* CsZn2(BO3)Cl2 in R32: r2SCAN formation energy per atom -2.05 eV per atom
* WMoRu2 in I4/mmm: r2SCAN ρλ figure of merit for basal-plane transport 4.274 10⁻¹⁶ Ω m², ρ_0λ along c 5.606 10⁻¹⁶ Ω m²